Simulation summary

IrPt6Zn (C2/m); r²SCAN; shear modulus 79.5 GPa; Young's modulus 217 GPa; Poisson ratio 0.36; density 19.8 g/cm³; hydrostatic bulk modulus 261 GPa; universal anisotropy index 0.30
YFeC (P42/mmc); r2SCAN+SOC; orbital moments (spins along c, Fe) 0.025 μB; orbital moments (spins along a, Fe) 0.044 μB
Ag2SiO3 (P212121); G0W0 from r2SCAN (with r2SCAN's spin-orbit coupling added); calculated least direct gap by G0W0 with spin-orbit coupling 2.48 eV; calculated excess of the least direct gap over the band gap by G0W0 with spin-orbit coupling 0.00 eV
MgYAuGa (F-43m); BEEF-vdW; lowest optical phonon at the zone centre (negative if imaginary) 87.76 cm⁻¹